Q: What does RPA, on RPBE's structures give for the (110) surface of chalcopyrite AgAlS2 in I-42d (sites: 1)?
A: The CO adsorption energy (RPA) is -0.36 eV.